Q: What does PET-OMat-S (machine-learned potential) give for Ca2Pd2CoNiP4 in #21?
A: The cell volume V (Z = 2) is 313.2 Å³ and the volume per atom is 15.66 Å³.